First-principles data

At the r²SCAN with HSE06 band edges level, silver/zinc telluride (001) (remark: this method failed a lab check: a barrier's change between two contacts on one III–V crystal; this method failed a lab check: a barrier's change between two nitrides or other such compounds on Si or Ge) shows an electron barrier height of 1.27 eV and a hole barrier height of 0.69 eV.

According to r²SCAN+rVV10 with HSE06 band edges, a cubic ruthenium aluminide (110)/monoclinic zirconium trisulfide (001) Schottky contact (remark: this method failed a lab check: a barrier's change between two metals on one substrate) has an electron barrier height of 0.38 eV and a hole barrier height of 1.58 eV.

At the r²SCAN+rVV10 with HSE06 band edges level, a tetragonal Nb₃Si(100)/triclinic HZO(001) [baddeleyite (001)] Schottky contact (remark: this method failed a lab check: a barrier's change between two metals on one substrate) shows an electron barrier height of 1.04 eV and a hole barrier height of 4.33 eV.

According to r²SCAN+rVV10 with HSE06 band edges, a tetragonal pentamolybdenum trisilicide (101)/trigonal germanium dioxide (101̄0) Schottky contact, fit 3 (remark: this method failed a lab check: a barrier's change between two metals on one substrate) has an electron barrier height of 0.995 eV and a hole barrier height of 4.44 eV.